Calculated properties

compound  space group  theory  result
MgCrSi2O6  Pbca  r2SCAN+U  unit cell volume 868.0 Å³; number of atoms in the cell 80; volume per atom 10.85 Å³
Zn2PBr  I-42d  PET-OMat-S (machine-learned potential)  cell volume V 390.4 Å³; number of atoms in the cell 16
K4Na2SbBi  P-6m2  r2SCAN  unit cell volume 307.2 Å³; number of atoms in the cell 8
In2Al3P3As2  Cm  r2SCAN  unit-cell volume 467.7 Å³; number of formula units Z 2
NaAg2TlSe2  P-3m1  LDA  unit-cell volume (Z = 1) 133.1 Å³; volume per atom 22.18 Å³
HfAgZn2  Fm-3m  PET-OMat-S (machine-learned potential)  cell volume (16 atoms) 269.2 Å³
Ba2Sb  I4/mmm  r2SCAN+rVV10  conventional cell volume 511.1 Å³; number of formula units Z 4; volume per atom 42.59 Å³
Ba2TaO4  I4/mmm  PBEsol  unit cell volume (14 atoms) 219.5 Å³
Al2BP3  P3m1  PET-OMat-S (machine-learned potential)  unit cell volume (Z = 1) 106.8 Å³
monoclinic KO3Cl  -  PET-MAD-S 1.6 (machine-learned potential)  conventional cell volume (Z = 2) 171.1 Å³
TlMnTeO6  P312  r2SCAN  cell volume V 116.9 Å³; number of formula units Z 1
MgZnS2  P-4m2  r2SCAN  cell volume 84.21 Å³; number of formula units Z 1; volume per atom 21.05 Å³